Computed values

Q: What does r2SCAN+D4 give for HfSeS2 in P21/m?
A: The electron effective mass for density of states calculations is 1.04 m0, the minimum energy separation to the next conduction band for states near the CBM is 0.19 eV, the electron effective mass in the lightest direction is 0.13 m0, the heaviest principal electron mass is 5.42 m0, the splitting between the lowest and next conduction bands at the conduction band minimum is 0.25 eV and the hole density-of-states effective mass is 1.58 m0.

Task: estimate the r²SCAN result for zinc gallium oxide (ZnGa2O4) in Pbam.
Answer: electron effective mass for density of states calculations 0.249 m0, electron effective mass in the lightest direction 0.238 m0, heaviest principal electron mass 0.266 m0, splitting between the lowest and next conduction bands at the conduction band minimum 2.53 eV, hole density-of-states effective mass 1.467 m0 and smallest principal effective mass of holes 0.997 m0

Task: estimate the r2SCAN+rVV10 result for SrZrN2 in R-3m.
Answer: electron effective mass for density of states calculations 0.77 m0, electron effective mass in the lightest direction 0.27 m0, heaviest principal electron mass 0.30 m0, splitting between the lowest and next conduction bands at the conduction band minimum 4.55 eV, hole density-of-states effective mass 0.95 m0 and smallest principal effective mass of holes 0.43 m0

Q: What does r²SCAN give for Cu2SiSe3 in Cc?
A: The electron effective mass for density of states calculations is 0.14 m0, the electron effective mass in the lightest direction is 0.11 m0, the heaviest principal electron mass is 0.17 m0, the splitting between the lowest and next conduction bands at the conduction band minimum is 0.84 eV, the hole density-of-states effective mass is 1.41 m0 and the smallest principal effective mass of holes is 0.28 m0.

Task: estimate the r2SCAN+rVV10 result for Y6NiI10 in P-1.
Answer: electron effective mass for density of states calculations 1.40 m0, electron effective mass in the lightest direction 0.63 m0, heaviest principal electron mass 1.28 m0, splitting between the lowest and next conduction bands at the conduction band minimum 0.80 eV, hole density-of-states effective mass 2.44 m0 and smallest principal effective mass of holes 0.98 m0

Q: What does r²SCAN give for tin(II) oxide (SnO) in Pca21?
A: The electron effective mass for density of states calculations is 1.31 m0, the electron effective mass in the lightest direction is 0.40 m0, the heaviest principal electron mass is 0.60 m0, the splitting between the lowest and next conduction bands at the conduction band minimum is 0.26 eV, the hole density-of-states effective mass is 1.80 m0 and the smallest principal effective mass of holes is 0.80 m0.

Q: What does r²SCAN give for paraelectric antimony sulphoiodide?
A: The electron effective mass for density of states calculations is 1.26 m0, the electron effective mass in the lightest direction is 0.23 m0, the heaviest principal electron mass is 1.83 m0, the splitting between the lowest and next conduction bands at the conduction band minimum is 0.07 eV, the hole density-of-states effective mass is 4.84 m0 and the smallest principal effective mass of holes is 0.63 m0.

Q: What does r2SCAN+rVV10 give for KCu2TaSe4 in Ama2?
A: The electron effective mass for density of states calculations is 2.95 m0, the electron effective mass in the lightest direction is 0.77 m0, the heaviest principal electron mass is 13.78 m0, the splitting between the lowest and next conduction bands at the conduction band minimum is 0.40 eV, the hole density-of-states effective mass is 1.93 m0 and the smallest principal effective mass of holes is 0.59 m0.

Q: What does r2SCAN+rVV10 give for BaIn2Te4 in Ama2?
A: The electron effective mass for density of states calculations is 0.50 m0, the electron effective mass in the lightest direction is 0.33 m0, the heaviest principal electron mass is 1.08 m0, the splitting between the lowest and next conduction bands at the conduction band minimum is 1.12 eV, the hole density-of-states effective mass is 1.89 m0 and the smallest principal effective mass of holes is 0.57 m0.

Task: estimate the r2SCAN+rVV10 result for YCuTe2 in P3m1.
Answer: electron effective mass for density of states calculations 1.57 m0, electron effective mass in the lightest direction 0.44 m0, heaviest principal electron mass 1.08 m0, splitting between the lowest and next conduction bands at the conduction band minimum 1.88 eV, hole density-of-states effective mass 0.93 m0 and smallest principal effective mass of holes 0.29 m0

Task: estimate the r2SCAN+D4 result for HfSeS in P3m1.
Answer: electron effective mass for density of states calculations 2.16 m0, minimum energy separation to the next conduction band for states near the CBM 2.54 eV, electron effective mass in the lightest direction 0.45 m0, heaviest principal electron mass 2.39 m0, splitting between the lowest and next conduction bands at the conduction band minimum 2.81 eV and hole density-of-states effective mass 1.12 m0

Q: What does r2SCAN+U+rVV10 give for manganous bromide (MnBr2) in P-3m1?
A: The electron effective mass for density of states calculations is 5.77 m0, the minimum energy separation to the next conduction band for states near the CBM is 0.82 eV, the electron effective mass in the lightest direction is 1.04 m0, the splitting between the lowest and next conduction bands at the conduction band minimum is 0.97 eV, the hole density-of-states effective mass is 4.97 m0 and the minimum energy spacing between the highest and second-highest valence bands near the band edge is 0.00 eV.